[GFN1-xTB (tight binding)] Al₃PAs₂ (I4/mmm, tetragonal): unit cell volume = 200.1 Å³, number of atoms in the cell = 12, volume per atom = 16.67 Å³
[GGA-PBE] Al3InO6 (R3): conventional cell volume (hexagonal axes) = 292.1 Å³, number of formula units Z = 3
[r2SCANh] AgZrNS (Pmn2₁, orthorhombic): cell volume V = 139.8 Å³, number of atoms in the cell = 8
[r²SCAN] beryllium tetraboride (Pnma, orthorhombic): volume of the conventional unit cell (20 atoms) = 165.4 Å³